Computed values

r2SCAN run on Mg1 O4 Te1 (P2/c, monoclinic), at a temperature of 600 K finished: median mean free path of heat carriers = 20 nm, median vg (heat carriers) = 3.4 km/s, median τph (heat carriers) = 5.5 ps
r2SCAN with spin–orbit coupling run on GeAsSe (Pnna) finished: conductivity-to-relaxation-time ratio (undoped, a direction, 900 K) = 0.00026 ×10¹⁸ per Ω m s, intrinsic σ/τ along b at 900 K = 0.00024 ×10¹⁸ per Ω m s, c-axis electrical conductivity per relaxation time σ/τ of the undoped material at 900 K = 0.00026 ×10¹⁸ per Ω m s
r2SCAN run on Ga1 Zr1 (I4₁/amd, tetragonal) finished: bulk modulus = 123 GPa
r2SCAN run on CaRu2GeP (I4mm) finished: unscreened Drude plasma energy = 3.92 eV, minimum unscreened ħω_p over polarizations = 3.74 eV, lowest plasmon energy ħω_pl = 18.35 eV, solar absorptance at zero transmittance = 53 %, visible light transmission (VLT) through a 10 nm film = 29 %, spectral width of the indefinite-permittivity range = 0.00 eV
r2SCAN+rVV10 run on Ba5In2Sb6 (Pbam) finished: CBM effective mass = 0.33 m_e
HSE12s run on CoRuAu2 (I-4m2), on the lattice of RuRhAu2 finished: density of states within about 0.2 eV of the Fermi energy = 0.330 states/eV per atom, near-EF spin polarization = -44.79 %, maximum spin magnetic moment on a single atom = 2.493 μB
r2SCAN run on B12 Br1 Cs3 H12 (R-3m, rhombohedral), (01-12) surface, a half layer of Cs termination above 2 H finished: mean tensile surface stress (τ11 + τ22)/2 = 0.0 N/m
r2SCAN+U run on Cr1 La1 Mn1 O8 Sr3 (Amm2, orthorhombic) finished: √⟨u_a²⟩ of Sr at 298 K = 0.074 Å, root mean square displacement (RMSD) of Sr along the crystallographic b axis at 298 K = 0.074 Å, root-mean-square displacement of strontium along the c axis at 298 K = 0.064 Å, √⟨u_a²⟩ of La at 298 K = 0.071 Å, root mean square displacement (RMSD) of La along the crystallographic b axis at 298 K = 0.074 Å, root-mean-square displacement of lanthanum along the c axis at 298 K = 0.057 Å
r2SCAN shifted to the HSE06 gap run on As1 Ba1 Ga1 O1 (P6₃mc, hexagonal) finished: RI at 589 nm (polarization ⊥ c) = 3.20, c-axis refractive index at 589 nm = 2.39
r2SCAN run on N2 Se1 Zr2 (Immm, orthorhombic) finished: hull distance = 53 meV/atom, cohesive energy = 6.54 eV per atom, crystallographic density Dx = 5.34 g/cm³
r2SCAN+rVV10 shifted to the HSE06 gap run on Au1 Cs1 Te3 (C2/c, monoclinic) finished: static refractive index n(0) = 3.24, ion-clamped dielectric constant = 10.5, refractive index n (λ = 589 nm) = 3.48, zero-frequency electronic birefringence Δn(0) = 1.241, birefringence at a wavelength of 589 nm = 0.351, photon energy at which the direct absorption coefficient reaches 1 μm⁻¹ = 1.41 eV
r2SCAN run on Ti2Rh3Cu (P4/mmm), (111) surface finished: work function φ = 4.43 eV
r2SCAN with spin–orbit coupling run on ZrSn2O6 (P-31m), holes finished: thermopower at 900 K for a doping level of 1e+18 cm⁻³ = 874 μV/K, thermopower at 900 K for a doping level of 1e+19 cm⁻³ = 676 μV/K, thermopower at 900 K for a doping level of 1e+20 cm⁻³ = 478 μV/K, thermopower at 900 K for a doping level of 1e+21 cm⁻³ = 280 μV/K
HSE06 run on In1 Ni2 U2 (P4/mbm, tetragonal), (001) biaxial strain, ε = +2.4% finished: total magnetic moment per atom = 0.86 μB/atom
EAM (force field) run on Fe1 Ni2 Pt3 (P1, triclinic), P1 ordering finished: bulk modulus = 207 GPa
r2SCAN with HSE06 band edges run on LiVO2(TeO3) (P212121), V vacancy finished: zero-phonon line energy E_ZPL for capture of an electron by the defect with charge -2 = 2.31 eV, E_rel (e⁻ capture at q = -2) = 1.43 eV, mean phonon energy Eph for capture of an electron by the -2 charge state = 49 meV, lower bound on the Huang–Rhys factor S for electron capture in charge state -2 = 29.0, classical NMP barrier (e⁻ capture, initial charge state -2) = 0.14 eV, peak emission energy Eem for electron capture at charge -2 (if radiative) = 0.88 eV
r2SCAN run on Ca1 Cs2 F5 Rb1 (Immm, orthorhombic) finished: nearest-neighbour Ca–F distance = 2.20 Å, nearest-neighbour Cs–F distance = 2.91 Å, nearest-neighbour Rb–F distance = 3.21 Å
r2SCAN run on Co5 Ir3 La16 (Cm, monoclinic) finished: electronic density of states at the Fermi level N(EF) = 0.89 per eV per atom
LDA run on Li2 Mg1 Si1 Te4 (I-42m, tetragonal), uniaxial ε_[100] = +2%, ε⊥ = 0 finished: strain energy Es = 1.522 meV/atom, uniaxial stress (tension positive) = 0.888 GPa
r2SCAN run on Pt3Si (P4/mbm) finished: electronic density of states at the Fermi level N(EF) = 0.17 per eV per atom
r2SCAN with spin–orbit coupling run on I8 K3 Rb3 Sr1 (R-3m, rhombohedral) finished: spin splitting of the valence band = 0.00 meV, valence-band linear Rashba/Dresselhaus spin-splitting coefficient = 0.00 eV Å, SOC-induced conduction-band spin splitting = 0.00 meV, spin-splitting parameter α of the conduction band = 0.00 eV Å
revPBE run on SrIn2As2 (P63/mmc) finished: single-crystal elastic constant C33 = 77.1 GPa, single-crystal elastic constant C44 = 25.1 GPa, single-crystal elastic constant C66 = 28.4 GPa
HSE06 run on ordered CdTe₀.₂₅Se₀.₇₅ (P-43m, cubic), fluorine on the selenium site (remark: further charges may be stable) finished: (+/0) CTL above the VBM = 1.41 eV, (+/0) CTL below the CBM = 0.01 eV
r2SCAN run on C1 Ga2 Nb4 (Fd-3m, cubic) finished: zz component of the Ga electric-field-gradient tensor in its principal axis system = 2.82 ×10²¹ V/m², (Vxx − Vyy)/Vzz at the Ga site = 0.00, Ga NQCC (absolute value) = 11.7 MHz, highest ν_NQR(Ga) = 5.83 MHz, zz component of the C electric-field-gradient tensor in its principal axis system = -0.42 ×10²¹ V/m², (Vxx − Vyy)/Vzz at the C site = 0.00
PBEsol run on Cs2 I6 Se1 (Fm-3m, cubic) finished: lowest optical-branch frequency at the BZ center (negative for an imaginary mode) = 21.93 cm⁻¹, extraordinary minus ordinary refractive index = 0.000
PBEsol+DMFT run on Ir2 Nb1 (I4/mmm, tetragonal) finished: max. long-lived d moment (PM state) = 0.071 μB, largest unscreened (instantaneous) d-shell local moment = 1.674 μB, quasiparticle mass enhancement = 1.017
r2SCAN run on Nb7S8 (P3m1) finished: product of resistivity and electron mean free path along the least favourable axis = 45.0 ×10⁻¹⁶ Ω m²
HSE06 run on NaRuBiSbO6 (R3), +2.4% biaxial strain in the (0001) plane finished: total magnetic moment per atom = 0.10 μB/atom
r2SCAN run on Al2 Co1 Cu1 (Fm-3m, cubic) finished: calculated band-gap energy = 0.00 eV
r2SCAN+rVV10 run on Pt1 Tl2 (I4/mcm, tetragonal), (100) surface finished: γ_surf = 0.62 J m-2
r2SCAN run on In5 Y4 Zn2 (P2/m, monoclinic) finished: ε1 at 633 nm = 0.44, imaginary relative permittivity (2nk) at 633 nm = 19
PBEsol run on Al3 As3 In2 P2 (Imm2, orthorhombic), at a pressure of 2 GPa finished: lowest optical-branch frequency at the BZ center (negative for an imaginary mode) = 50.15 cm⁻¹